Within DFT (r2SCAN), V6MoAl (Amm2) is found to have an elastic modulus c44 of 51.7 GPa, an elastic modulus c55 of 78.4 GPa and an elastic modulus c66 of 22.8 GPa.
Ba3Ag (P4/mmm) was studied in DFT (r2SCAN), where its elastic modulus c11 equals 30.3 GPa, its elastic modulus c12 equals 4.4 GPa, its elastic modulus c13 equals 6.9 GPa, its elastic modulus c33 equals 24.5 GPa, its elastic modulus c44 equals 7.5 GPa and its elastic modulus c66 equals 4.6 GPa.
Within DFT (r2SCAN), TiIrSn (Cm) is found to have an elastic modulus c11 of 283 GPa, an elastic modulus c12 of 116 GPa, an elastic modulus c13 of 114 GPa, an elastic modulus c22 of 286 GPa, an elastic modulus c23 of 88.0 GPa and an elastic modulus c33 of 220 GPa.
Within DFT (r2SCAN), LaZnSn2 (P4/nmm) is found to have an elastic modulus c11 of 109 GPa, an elastic modulus c12 of 37.6 GPa, an elastic modulus c13 of 44.4 GPa, an elastic modulus c33 of 68.5 GPa, an elastic modulus c44 of 33.6 GPa and an elastic modulus c66 of 48.4 GPa.